{"formula": "Cr2Nb11O8", "sg": "I4/mmm", "xc": "DFT-r2SCAN", "formation energy per atom [eV/atom]": -1.59}
{"formula": "SrPbSe2", "sg": "P4/mmm", "xc": "vdW-DF-C09", "formation energy per atom [eV/atom]": -1.45}
{"formula": "ScRh2Si2", "sg": "I4/mmm", "xc": "DFT-r2SCAN", "formation energy per atom [eV/atom]": -1.09}
{"formula": "Ga3Ni4V", "sg": "P4/mmm", "xc": "DFT-r2SCAN", "formation energy per atom [eV/atom]": -0.31}
{"formula": "O2Si7Y2", "sg": "R-3m", "xc": "DFT-r2SCAN", "formation energy per atom [eV/atom]": -1.29}
{"formula": "Np5O19Sr5", "sg": "P1", "xc": "r2SCAN+U", "formation energy per atom [eV/atom]": -3.27}
{"formula": "cubic GaMo4Se8", "xc": "DFT-r2SCAN", "formation energy per atom [eV/atom]": -0.70}
{"formula": "Ta2RhC", "sg": "R-3m", "xc": "DFT-r2SCAN", "formation energy per atom [eV/atom]": -0.57}